{"formula": "CsCl-type ZrRu", "xc": "r2SCAN", "remark": "without LO-TO splitting", "top zone-centre optical mode [1/cm]": 187}
{"formula": "Heusler TiNi2Sn", "xc": "PBEsol", "elastic stiffness coefficient c44 [GPa]": 78.85, "ν (Hill average)": 0.390}